Computed values

monoclinic HfO$_2$ (space group P2$_1$/c), substitutional Sr on the Hf site neighboring substitutional W on the Hf site / r²SCAN / ΔE relative to the closest pair (lowest found, q = 0, d = 4.54 Å): 0.64 eV
NaNi(CO$_3$)(SO$_4$) (space group P2$_1$) / r2SCAN+U / shortest C–O bond length: 1.23 Å / shortest S–O bond length: 1.46 Å / shortest Ni–O bond length: 1.97 Å / shortest Na–O bond length: 2.26 Å
LiSrN (space group P42/mmc) / r2SCAN + spin-orbit coupling (remark: The undoped crystal's own electrons and holes change the coefficient by 10 μV/K or more up to 10¹⁸ per cm³ at 600 K and up to 10¹⁹ at 900 K, and the second set's often at heavier doping and lower temperature too. Those values, of which some even have their sign reversed, hang on the gap, and on giving electrons and holes the same relaxation time. r2SCAN usually makes a gap too narrow. HSE06 gives these bands a gap of 1.14 eV) / Seebeck coefficient at zero doping and 600 K with 1/τ(E) ∝ DOS(E): -544 μV/K / Seebeck coefficient at zero doping and 900 K with 1/τ(E) ∝ DOS(E): -370 μV/K
BiSeO (space group I4/mmm) / PBEsol / elastic stiffness constant C$_{33}$: 115.4 GPa / elastic stiffness constant C$_{44}$: 5.32 GPa / VRH Poisson's ratio: 0.382
FeB-type ZrGe, substitutional Hf on the Zr site, site fraction 1/16 / r2SCAN+SOC (remark: doubtful: the average over energy may be far from the value at the Fermi level itself, and can even change the other way) / density of states within about 0.4 eV of the Fermi energy: 0.287 states/eV per atom
MnNp2N3 (space group Immm) / r²SCAN / volume magnetization μ$_{0M}$: 0.58 T / DOS spin polarization at E$_F$: 75 %
CaAgAsO4 (space group Cmcm) / r²SCAN / EFG V$_{zz}$ (Ag): -10.5 ×10²¹ V/m² / η of the EFG at Ag: 0.65 / EFG V$_{zz}$ (Ca): -1.82 ×10²¹ V/m² / η of the EFG at Ca: 0.43 / magnitude of C$_Q$(Ca): 1.80 MHz / highest pure quadrupole resonance frequency of calcium: 0.378 MHz
Ba$_2$Sr$_3$As$_4$ (space group P2$_1$/c), substitutional N on the As site, 4e site (0.4, 0.53, 0.68) / r2SCAN+rVV10 with HSE06 band edges (remark: further charges may be stable) / transition level (0/+2) above E$_v$: 0.01 eV / transition level (0/+2) below E$_c$: 1.28 eV
MnGeCl$_4$ (space group C2/m) / LDA (remark: without LO-TO splitting) / highest phonon wavenumber at q = 0 (without LO–TO splitting): 251 cm⁻¹
Re$_2$GaC (space group P6$_3$/mmc), external pressure of 10 GPa / LDA / density of states within about 0.2 eV of the Fermi energy: 0.787 states/eV per atom
Rb$_2$NpNbO$_6$ (space group Fm$\bar{3}$m) / HSE06 / calculated E$_g$: 2.5 eV
perovskite SrTaO2N (space group I4/mcm) / r²SCAN (remark: has imaginary modes) / softest phonon mode frequency (negative if unstable): -256 cm⁻¹ / highest lattice vibrational frequency: 917 cm⁻¹
ScTi$_{14}$Re$_5$OsB$_{18}$ (space group Amm2) / r²SCAN / decomposition energy ΔE$_d$ (compound minus competing phases): 33 meV per atom / energy of cohesion: 6.74 eV/atom / total density of states (TDOS) at E$_F$: 0.28 per eV per atom
NaBaCdBi (space group P4/nmm) / PBEsol / average volume per atom: 32 Å^3/atom
LaCu$_2$SiP (space group I4mm) / r²SCAN / stiffness matrix element C$_{11}$: 202 GPa / stiffness matrix element C$_{12}$: 54.4 GPa / stiffness matrix element C$_{13}$: 72.8 GPa / stiffness matrix element C$_{33}$: 179 GPa / stiffness matrix element C$_{44}$: 77.8 GPa / stiffness matrix element C$_{66}$: 57.9 GPa
CeYSe$_3$ (space group Cmcm) / r2SCAN+rVV10 / magnetic moment at the Ce site: 1.00 Bohr magnetons
Sr3In(BO3)3 (space group R-3) / r²SCAN / ΔE$_{hull}$: 0.0 meV per atom / energy of cohesion: 6.11 eV/atom / mass per unit volume: 4.67 g/cm³
C$_{28}$H$_{28}$Cu$_2$I$_2$N$_6$S$_2$ (space group P$\bar{1}$) / r2SCAN+rVV10 shifted to the HSE06 gap / refractive index in the long-wavelength limit: 1.88 / electronic contribution to the dielectric constant: 3.55 / RI at 589 nm: 1.97 / optical anisotropy Δn in the long-wavelength limit: 0.342 / birefringence at 589 nm: 0.446 / lowest photon energy with direct absorption coefficient α$_{dir}$ ≥ 1 μm⁻¹: 2.56 eV
melilite-type Nd$_2$Be$_2$SiO$_7$ / r²SCAN / Froehlich coupling parameter of the electron polaron: 2.37 / e⁻ polaron binding energy: 179 meV / electron polaron mass: 1.3 mₑ / average ħω_LO: 73 meV
Ir$_4$CoAl$_5$(110) surface (space group P4/mmm), 4.2 Å thin film / HSE12s (remark: doubtful: it includes the strain energy of another functional's geometry) / surface energy per unit area: 2.3 J/m2
6H-perovskite Ba$_3$FeRu$_2$O$_9$ / r2SCAN+U (remark: without LO-TO splitting) / highest phonon wavenumber at q = 0 (without LO–TO splitting): 702 cm⁻¹
IOCl (space group P21/c) / r2SCAN+rVV10 / electron DOS effective mass: 1.2 mₑ / N$_c$ at 300 K: 3.4e+19 cm⁻³ / spacing of the two lowest CBs: 0.01 eV / effective mass of holes: 2.6 mₑ / density of states effective mass of holes: 7.6 mₑ / effective valence band density of states (300 K): 5.3e+20 cm⁻³
SrSnS$_3$ (space group Cmcm), at 600 kelvin / r²SCAN / 100 × F$_{cubic}$/F$_{harmonic}$ at classical thermal displacements: 26 / four-phonon scattering as a percentage of all scattering of heat-carrying phonons: 11 / percentage contribution of tunneling to thermal conductivity: 13
GeO$_2$(10$\bar{1}$1) (P3$_1$21)/LuN(100) (Fm$\bar{3}$m) / r2SCAN+rVV10 / shortest nearest-neighbour distance across the interface: 1.90 Å
Li$_3$V$_5$O$_8$ (space group C2/m) / HSE06 / calculated E$_g$: 1.1 eV
GeS(100) (Pnma)/MoTe$_2$(0001) (P6$_3$/mmc) / r2SCAN+rVV10 / W$_{sep}$: 0.34 J/m2 / shortest nearest-neighbour distance across the interface: 3.57 Å / interfacial dipole: 0.08 eV
CsTlTe$_5$ (space group Cmcm) / r2SCAN+rVV10 / bulk modulus: 18 GPa
IrPdZnIn (space group Pmmm) / r²SCAN / bulk modulus: 178 GPa
La$_2$ZnCoO$_6$ (space group R$\bar{3}$) / r2SCAN+U / hydrostatic pressure coefficient of the energy gap: 13.1 meV/GPa / calculated ∂E$_g$/∂(ln V): -2.27 eV / calculated a$_V$ (lowest direct gap): -2.09 eV / d ln M/d ln V: 1.66 / B: 173 GPa
ThV$_2$Si$_2$C (space group P4/mmm) / r²SCAN / worst-axis ρ$_{0λ}$: 43.2 ×10⁻¹⁶ Ω m²
orthorhombic perovskite-structured YAlO$_3$(001) covered by Nb(110) / r2SCAN+rVV10 (remark: this method failed a lab check: a work of adhesion's change between two substrates) / W$_{sep}$: 2.05 J/m2 / work of adhesion (lesser of the work of separation and twice the metal surface energy): 2.05 J/m2 / contact angle (CA): 99.9 deg
C$_6$H$_{12}$CaMnO$_{12}$ (space group C2/c) / HSE06 / calculated E$_g$: 4.5 eV